First-principles data

According to r²SCAN, orthorhombic SrVO3Cl (Pnma) (evaluated at temperature T = 600 K) has a κL along a of 0.85 W/(m·K), a b-axis lattice thermal conductivity of 2.8 W/(m·K) and a lattice thermal conductivity along the c axis of 0.92 W/(m·K).
According to r²SCAN, monoclinic lead oxide (Pb2O3) (P21/c) (evaluated at temperature T = 600 K) has a κL along a of 1.1 W/(m·K), a b-axis lattice thermal conductivity of 1.3 W/(m·K) and a lattice thermal conductivity along the c axis of 1.3 W/(m·K).
At the r²SCAN level, tetragonal Ba2ScHO3 (I4mm) (evaluated at temperature T = 300 K) shows a κL along a of 6.3 W/(m·K), a b-axis lattice thermal conductivity of 6.3 W/(m·K) and a lattice thermal conductivity along the c axis of 3.4 W/(m·K).
According to r2SCAN+U, rhombohedral calcium nickel palladium oxide (CaNiPd3O8) (R-3m) (evaluated at temperature T = 300 K) has a κL along a of 26 W/(m·K), a b-axis lattice thermal conductivity of 26 W/(m·K) and a lattice thermal conductivity along the c axis of 5.2 W/(m·K).
According to r2SCAN+rVV10, tetragonal CuAlGeTe4 (I-4) (evaluated at temperature T = 300 K) has a κL along a of 5.5 W/(m·K), a b-axis lattice thermal conductivity of 5.5 W/(m·K) and a lattice thermal conductivity along the c axis of 5.0 W/(m·K).
According to r²SCAN, monoclinic GdGaGe2O7 (P21/c) (evaluated at temperature T = 300 K) has a κL of 4.4 W/(m·K), a phonon thermal conductivity of the isotopically pure crystal of 4.4 W/(m·K), a lattice thermal conductivity at a grain size of 100 nm of 3.0 W/(m·K), a lattice thermal diffusivity of 1.8 mm²/s, an isochoric heat capacity Cv of 2.51 MJ/(m³ K) and a mode-heat-capacity-weighted average anharmonic linewidth as a percentage of frequency of 1.7.
According to r2SCAN+rVV10, hexagonal AuCN (P6mm) (evaluated at temperature T = 300 K) has a κL of 19 W/(m·K), a phonon thermal conductivity of the isotopically pure crystal of 19 W/(m·K), a lattice thermal conductivity at a grain size of 100 nm of 14 W/(m·K), a lattice thermal diffusivity of 10 mm²/s, an isochoric heat capacity Cv of 1.91 MJ/(m³ K) and a mode-heat-capacity-weighted average anharmonic linewidth as a percentage of frequency of 3.4.
According to r²SCAN, calcium oxide (CaO) (evaluated at temperature T = 300 K) has a κL of 28 W/(m·K), a phonon thermal conductivity of the isotopically pure crystal of 29 W/(m·K), a lattice thermal conductivity at a grain size of 100 nm of 17 W/(m·K), a lattice thermal diffusivity of 11 mm²/s, an isochoric heat capacity Cv of 2.53 MJ/(m³ K) and a mode-heat-capacity-weighted average anharmonic linewidth as a percentage of frequency of 1.5. In experiments on it, the thermal conductivity is 14 W/(m K) (ceramic, pore-free).
At the r²SCAN level, Bi2Mo3O12 (P21/c) (at 300 K) shows a κL along a of 0.86 W/(m·K), a b-axis lattice thermal conductivity of 0.81 W/(m·K) and a lattice thermal conductivity along the c axis of 0.69 W/(m·K).
At the r2SCAN+U level, Mg6NiMnO8 (P4/mmm) (at 300 K) shows a κL along a of 28 W/(m·K), a b-axis lattice thermal conductivity of 28 W/(m·K) and a lattice thermal conductivity along the c axis of 22 W/(m·K).
According to r²SCAN, triclinic gadolinium hafnium oxide (Gd4Hf3O12) (P-1) (evaluated at temperature T = 600 K) has a κL along a of 3.5 W/(m·K), a b-axis lattice thermal conductivity of 3.9 W/(m·K) and a lattice thermal conductivity along the c axis of 3.0 W/(m·K).
At the r²SCAN level, orthorhombic strontium calcium fluoride (Sr2CaF6) (Immm) (evaluated at temperature T = 300 K) shows a κL along a of 5.6 W/(m·K), a b-axis lattice thermal conductivity of 5.1 W/(m·K) and a lattice thermal conductivity along the c axis of 5.1 W/(m·K).